Computed values

compound & symmetry & method & result \\
\hline
Na$_{2}$WO$_{2}$F$_{4}$ & #12 & r²SCAN & volume of the conventional unit cell 269.8 Å³; number of formula units Z 2 \\
InLiS & #123 & PBEsol & unit cell volume (3 atoms) 63.42 Å³ \\
AlVO3 & C2/m & PBEsol & conventional cell volume (20 atoms) 189.1 Å³; volume per atom 9.456 Å³ \\
beta-thorium tetrachloride & - & r2SCAN+rVV10 & unit cell volume (20 atoms) 540.4 Å³; volume per atom 27.02 Å³ \\
LaPd2Zn2 & I4/mmm & MACE-MPA-0 (machine-learned potential) & cell volume 198.9 Å³; number of atoms in the cell 10 \\
Ti6MnTe2 & P-62m & r²SCAN & volume of the unit cell (9 atoms) 158.8 Å³ \\
Ga$_{8}$PAs$_{7}$ & #160 & r²SCAN & cell volume V (hexagonal axes) 1076 Å³; number of atoms in the cell 48 \\
AgHgSI & #33 & r2SCAN+rVV10 & cell volume 463.4 Å³; number of atoms in the cell 16 \\
hafnia & #164 & rev-vdW-DF2 & cell volume (3 atoms) 40.54 Å³; volume per atom 13.51 Å³ \\
B20 RuGe & P213 & SCAN & unit cell volume 112.6 Å³; number of formula units Z 4; volume per atom 14.07 Å³ \\
SnReSe$_{4}$ & #12 & rVV10 & cell volume V (12 atoms) 293.8 Å³ \\
IrCu$_{2}$Al$_{4}$ & #65 & vdW-DF3-opt1 & conventional cell volume 200.3 Å³; number of formula units Z 2 \\
NaMgAu2In2 & P-3m1 & HSE06 & conventional cell volume (6 atoms) 126.0 Å³; volume per atom 21.01 Å³ \\
NiMo$_{3}$F$_{20}$ & #2 & r2SCAN+U+rVV10 & unit cell volume (24 atoms) 313.9 Å³; volume per atom 13.08 Å³ \\
Ti$_{3}$Pd$_{5}$ & #123 & SOGGA & unit cell volume 119.1 Å³; number of atoms in the cell 8 \\
KF$_{2}$H & #166 & PET-MAD-S 1.6 (machine-learned potential) & unit cell volume (hexagonal axes, Z = 3) 203.4 Å³; volume per atom 16.95 Å³ \\